We ran r2SCAN meta-GGA on Rb3Li2YF9 (P-3m1, No. 164) and found that its Li–F nearest-neighbor distance is 1.96 Å, its Y–F nearest-neighbor distance is 2.16 Å and its Rb–F nearest-neighbor distance is 2.87 Å.
When Tl3PuF7 (Cm) is calculated with r2SCAN+U, the Pu–F nearest-neighbor distance is 2.18 Å and the Tl–F nearest-neighbor distance is 2.53 Å.
When MgRuSb (P4/nmm, No. 129) is calculated with r2SCAN meta-GGA, the Ru–Sb nearest-neighbor distance is 2.67 Å and the Mg–Ru nearest-neighbor distance is 2.77 Å.
When AgAl3(BO3)4 (R32, No. 155) is calculated with r2SCAN meta-GGA, the B–O nearest-neighbor distance is 1.36 Å, the Al–O nearest-neighbor distance is 1.86 Å and the Ag–O nearest-neighbor distance is 2.34 Å.